Q: What does PET-OMat-S (machine-learned potential) give for the ordered In$_{0.25}$Al$_{0.75}$As(11$\bar{2}$0) surface [No. 156] (thickness t = 4.1 Å)?
A: The E$_{surf}$ is 0.48 J/m^2.

Q: What does r2SCAN give for the (110) surface of TiGe2O6 [C2/c] (ending in O over O and Ti)?
A: The E$_{surf}$ is 0.67 J/m^2.

Q: What does BEEF-vdW give for the BaMoF$_{6}$(11$\bar{2}$0) surface [No. 166] (thickness t = 11.2 Å) (remark: doubtful: it includes the strain energy of another functional's geometry)?
A: The E$_{surf}$ is 0.17 J/m^2.

Q: What does r2SCAN+rVV10 give for the CrThS$_{3}$(1 0 1) surface [No. 62] (remark: may be polar)?
A: The E$_{surf}$ is 1.15 J/m^2.